DFT results

According to r2SCAN+rVV10, La₃RhSe₂ (I4/mmm) has a DOS at the Fermi level of 0.67 per eV per atom.

According to HSE06, Ga₃Sb₂ (R3̄m) has a formation energy from the elements of 0.10 eV/atom.

According to r2SCAN, CuSb (P6₃/mmc) has a crystallographic density Dx of 7.99 g/cm³, an energy relative to the most stable decomposition products of 40 meV per atom, a cohesive energy per atom of 3.18 eV/atom and a density of states at the Fermi level of 0.44 per eV per atom.

At the r2SCAN+rVV10 level, a-Hf₀.₆Al₀.₄O₀.₈₈₁N₀.₆₁₂ (remark: a learned potential made the glass) shows an electronic contribution to the dielectric constant of 4.86 and an ε_static of 18.4.

According to LDA, C₁₂H₁₂N₂Te₂ (P1̄) (under 4 GPa) has a calculated energy band gap of 0.89 eV.

According to r2SCAN+U, K₃CuZn₂F₉ (C2/m) has a main component Vzz of the EFG tensor at Cu of 29.5 ×10²¹ V/m², a quadrupole asymmetry parameter for copper of 0.02, a Cu quadrupolar coupling constant CQ (absolute value) of 157 MHz, a highest-frequency Cu NQR line of 78.3 MHz, a main component Vzz of the EFG tensor at Zn of 1.44 ×10²¹ V/m² and a quadrupole asymmetry parameter for zinc of 0.08.

At the r2SCAN level, beta-ZrSi (Cmcm) shows a resistivity–mean free path product along the worst axis of 26.8 ×10⁻¹⁶ Ω m².

At the r2SCAN level, Eu₂SiS₄ (P2₁/m) shows a C46 of -4.2 GPa.